Calculated properties

a dielectric-dependent hybrid + spin-orbit coupling predicts that the β-(Al0.375Ga0.625)2O3/β-Al0.5In0.25Ga1.25O3 interface on a (−201) β-Al0.5In0.25Ga1.25O3 substrate (remark: this method failed a lab check: barrier for holes) has a valence band step from β-Al0.5In0.25Ga1.25O3 to β-(Al0.375Ga0.625)2O3 of -0.248 eV.
a dielectric-dependent hybrid + spin-orbit coupling gives the β-Al0.75In0.5Ga0.75O3/β-Ga2O3 interface on a (−201) β-Al0.75In0.5Ga0.75O3 substrate (remark: this method failed a lab check: barrier for holes) a valence band step from β-Ga2O3 to β-Al0.75In0.5Ga0.75O3 of 0.195 eV.
a dielectric-dependent hybrid + spin-orbit coupling predicts that the La0.5Y0.5ScO3/potassium niobate interface on a (001) SrTiO3 substrate has a valence band step from KNbO3 to La0.5Y0.5ScO3 of 0.0726 eV, a calculated E_g(La0.5Y0.5ScO3) of 6.37 eV and a calculated E_g(KNbO3) of 2.98 eV.
HSE06 + spin-orbit coupling predicts that In0.4375Al0.5625As/In0.5Ga0.5As0.3125P0.6875 on GaAs(110) has a valence band step from In0.5Ga0.5As0.3125P0.6875 to In0.4375Al0.5625As of 0.134 eV, a calculated E_g(In0.4375Al0.5625As) of 1.372 eV and a calculated E_g(In0.5Ga0.5As0.3125P0.6875) of 1.546 eV.
HSE06 + spin-orbit coupling predicts that In0.4375Al0.5625P/Ge on GaAs(110) has a valence band step from Ge to In0.4375Al0.5625P of -1.385 eV, a calculated E_g(In0.4375Al0.5625P) of 2.196 eV and a calculated E_g(Ge) of 0.711 eV.
a dielectric-dependent hybrid + spin-orbit coupling predicts that the lanthanum aluminate/YGaO3 interface on a (001) LaAlO3 substrate has a valence band step from YGaO3 to LaAlO3 of 0.203 eV, a calculated E_g(LaAlO3) of 5.680 eV and a calculated E_g(YGaO3) of 6.521 eV.
HSE06 + spin-orbit coupling gives Al0.25Ga0.75N/Al0.5Ga0.5N on AlN(0001) (remark: this method failed a lab check: barrier for holes) a valence band step from Al0.5Ga0.5N to Al0.25Ga0.75N of 0.196 eV.
a dielectric-dependent hybrid + spin-orbit coupling predicts that the β-Al0.75In0.5Ga0.75O3/β-(Al0.125Ga0.875)2O3 interface on a (010) β-Al0.5Ga1.5O3 substrate (remark: this method failed a lab check: barrier for holes) has a valence band step from β-(Al0.125Ga0.875)2O3 to β-Al0.75In0.5Ga0.75O3 of 0.0869 eV.
a dielectric-dependent hybrid + spin-orbit coupling predicts that the β-AlGaO3/β-(Al0.375Ga0.625)2O3 interface on a (010) β-Al0.5Ga1.5O3 substrate (remark: this method failed a lab check: barrier for holes) has a valence band step from β-(Al0.375Ga0.625)2O3 to β-AlGaO3 of -0.0242 eV.
a dielectric-dependent hybrid + spin-orbit coupling predicts that β-Al1.25In0.25Ga0.5O3/β-Ga2O3 on β-Al0.25Ga1.75O3(010) (remark: this method failed a lab check: barrier for holes) has a valence band step from β-Ga2O3 to β-Al1.25In0.25Ga0.5O3 of -0.112 eV.
a dielectric-dependent hybrid + spin-orbit coupling gives PbGeO3/CaGeO3 on CaGeO3(001) a valence band step from CaGeO3 to PbGeO3 of 1.671 eV, a calculated E_g(PbGeO3) of 0.974 eV and a calculated E_g(CaGeO3) of 4.580 eV.
a dielectric-dependent hybrid + spin-orbit coupling gives the lanthanum scandate/lead titanate interface on a (001) KNbO3 substrate a valence band step from PbTiO3 to LaScO3 of -1.094 eV, a calculated E_g(LaScO3) of 6.197 eV and a calculated E_g(PbTiO3) of 2.359 eV.
HSE06 + spin-orbit coupling gives ZnSe0.3125Te0.6875/InP on InP(110) a valence band step from InP to ZnSe0.3125Te0.6875 of 0.272 eV, a calculated E_g(ZnSe0.3125Te0.6875) of 1.868 eV and a calculated E_g(InP) of 1.384 eV.
a dielectric-dependent hybrid + spin-orbit coupling gives the potassium niobate/K0.5Na0.5NbO3 interface on a (001) KNbO3 substrate a valence band step from K0.5Na0.5NbO3 to KNbO3 of -0.032 eV, a calculated E_g(KNbO3) of 2.889 eV and a calculated E_g(K0.5Na0.5NbO3) of 2.953 eV.
HSE06 + spin-orbit coupling predicts that the zinc selenide/SiGe (Ge content 87.5%) interface on a (110) GaAs substrate has a valence band step from Si0.125Ge0.875 to ZnSe of -1.49 eV, a calculated E_g(ZnSe) of 2.32 eV and a calculated E_g(Si0.125Ge0.875) of 0.764 eV.
HSE06 + spin-orbit coupling predicts that the AlAsSb (Sb content 62.5%)/Hg0.3125Zn0.6875Se0.3125Te0.6875 interface on a (110) ZnTe substrate has a valence band step from Hg0.3125Zn0.6875Se0.3125Te0.6875 to AlAs0.375Sb0.625 of 0.163 eV, a calculated E_g(AlAs0.375Sb0.625) of 1.47 eV and a calculated E_g(Hg0.3125Zn0.6875Se0.3125Te0.6875) of 1.03 eV.